DFT results

orthorhombic CaZnOSe in Cmc21
functional: r2SCAN
bulk modulus B0: 69 GPa

NaAlAsH in P63mc
functional: MACE-MPA-0 (machine-learned potential)
bulk modulus B0: 37 GPa